Simulation summary

- Hf₂GeSiO₈ (space group P-4m2, tetragonal): HSE06@PBE calculated E_g 4.42 eV
- MgAlO(PO4) (space group P21/c): r2SCAN root-mean-square displacement of Mg along one axis at 0 K 0.051 angstrom, root-mean-square displacement of Al along one axis at 0 K 0.044 angstrom, root-mean-square displacement of P along one axis at 0 K 0.040 angstrom, root-mean-square displacement of O along one axis at 0 K 0.057 angstrom
- WNbS₂Se₂ (space group P-6m2, hexagonal): MS-PBEl mean density of states in a window of roughly ±0.2 eV centred on E_F 0.434 states/eV per atom
- CaRuPtGe2 (space group I-4m2): r2SCAN V_zz(Ca) -1.95 ×10²¹ V/m², η_Q(Ca) 0.00, absolute value of the nuclear quadrupole coupling constant of calcium 1.93 MHz, maximum calcium nuclear quadrupole resonance (NQR) frequency 0.413 MHz, η_Q(Ru) 0.00
- HSF (space group P2₁2₁2₁, orthorhombic): optB88-vdW (remark: doubtful: it relaxed to a cell whose proportions differ from the given one's by over 8%; without LO-TO splitting) maximum zone-center phonon frequency (no LO-TO splitting) 2436 cm^-1
- intermetallic Hf₃RhZn₂ (space group P4/mmm, tetragonal): r2SCAN mean atoms-in-molecules (AIM) charge on Hf 1.28 e, mean atoms-in-molecules (AIM) charge on Rh -1.75 e, mean atoms-in-molecules (AIM) charge on Zn -1.05 e
- Mn₂ZrCSi (space group Cmcm, orthorhombic), substitutional B on the C site, on 1 of 6 sublattice sites: HSE06 mean density of states in a window of roughly ±0.4 eV centred on E_F 0.379 states/eV per atom, near-E_F spin polarization 20.71 %, total spin moment per cell 24.18 Bohr magnetons, maximum local spin moment 2.174 Bohr magnetons
- intermetallic Zr₂IrZn₁₆ (space group R3m, rhombohedral): r2SCAN mean atoms-in-molecules (AIM) charge on Zr 1.50 e, mean atoms-in-molecules (AIM) charge on Ir -1.27 e, mean atoms-in-molecules (AIM) charge on Zn -0.11 e
- MgCN₂ (magnesium carbodiimide) (space group P6₃/mmc, hexagonal), substitutional Sc on the Mg site: HSE06 (remark: further charges may be stable) (1−/1+) charge transition level above the VBM 3.88 eV, (1−/1+) charge transition level below the CBM 1.09 eV
- TbCo₉Si₄ (terbium cobalt silicide) (space group I4/mcm, tetragonal): r2SCAN n(Tb 5d) per atom summed over filled states 2.3, band center ε_5d − E_F of occupied Tb states -3.03 eV, n(Co 3d) per atom summed over filled states 7.9, band center ε_3d − E_F of occupied Co states -2.44 eV, n(Si 3p) per atom summed over filled states 3.1, band center ε_3p − E_F of occupied Si states -4.46 eV
- Li₂EuSiO₄ (space group P3₁21, trigonal): r2SCAN shifted to the HSE06 gap calculated onset–gap separation (E_onset − E_gap) 0.14 eV, direct absorption edge (α = 10 μm⁻¹) 3.56 eV, 589 nm absorption coefficient due to k-conserving transitions 0.00 per μm, theoretical maximum power conversion efficiency of a 0.5 μm thick solar cell from direct absorption 10.8 %
- TaMoReSe₆ (tantalum molybdenum rhenium selenide) (space group Cm, monoclinic), shear strain of +1.5% between the [001] and [010] directions: rev-vdW-DF2 E_strain 0.584 meV atom⁻¹, shear stress 0.602 GPa
- LaUTiO₆ (lanthanum uranium titanium oxide) (space group P-31c, trigonal): r2SCAN+U m_e* (DOS) 16 m_0, effective conduction band density of states (300 K) 1.7e+21 cm^-3, energy of the next same-spin conduction band above the lowest conduction band 0.00 eV, energy of the opposite-spin conduction band minimum above the CBM 0.18 eV, density-of-states mass m_d* for holes 30 m_0, valence-band effective DOS at 300 K 4.2e+21 cm^-3
- CaS₃O₁₀ (space group P2₁/c, monoclinic): r2SCAN effective mass of holes at 10° to the bc-plane normal 5.9 m_0, hole effective mass along b 10 m_0
- NaCl-type silver monoiodide: optB86b-vdW net spin moment 0.00 μB per atom
- YCuTe2 (space group P3m1), Ni on Cu's site, in the growth that favours it most: r2SCAN+rVV10 with HSE06 band edges (remark: further charges may be stable) ΔE_f(q = +1) with the Fermi energy at the VBM 1.02 eV, ΔE_f(q = 0) with the Fermi energy at the VBM 0.77 eV, ΔE_f(q = -1) with the Fermi energy at the VBM 1.18 eV
- intermetallic NiRh₂PtAl₄ (space group R-3m, rhombohedral): r2SCAN n(Al 3p) per atom summed over filled states 2.2, band center ε_3p − E_F of occupied Al states -4.84 eV
- AlCrW2O8 (space group P2/c): r2SCAN+U and HSE06 highest polar LO phonon frequency 841 cm^-1
- Ti₅Sb (titanium antimonide) (space group P-62m, hexagonal): r2SCAN average volume per atom 17.7 A^3/atom
- RbMnO₄ (rubidium permanganate) (space group Pnma, orthorhombic): r2SCAN energy above the convex hull 12 meV atom⁻¹, E_coh per atom 4.13 eV atom⁻¹, calculated density 3.31 g/cm^3 [experiment: density = 3.235 g/cm³ (283.55 K)]
- Y₂Mo₄O₁₅ (yttrium molybdenum oxide) (space group P2₁/c, monoclinic), substitutional Mg on the Y site: r2SCAN with HSE06 band edges zero-phonon line for electron capture in charge state 0 3.41 eV, lattice relaxation energy for electron capture by the 0 charge state 1.32 eV, average vibrational quantum for electron capture by a centre of charge 0 70 meV, lower bound on the Huang–Rhys factor S for electron capture in charge state 0 19.0, configuration-coordinate crossing-point barrier for electron capture by the 0 charge state 0.82 eV, PL peak position for radiative electron capture by the 0 charge state 2.09 eV
- HfFeBC (space group P4/nmm, tetragonal), +1.5% (001) biaxial strain: PBEsol (remark: not the ground state) strain along the (001) plane normal -0.807 %
- Pb₃SnS₄ (lead tin sulfide) (space group P4/mmm, tetragonal): r2SCAN a-axis length 4.199 angstrom, lattice parameter c 11.87 angstrom, calculated density 6.890 g/cm^3, average distance from each atom to its closest neighbor 2.941 angstrom
- intermetallic La₃Rh₄Ga₄ (space group I-43m, cubic): r2SCAN wavelength of the reflectance dip 410 nm, reflectance at the dip 43 %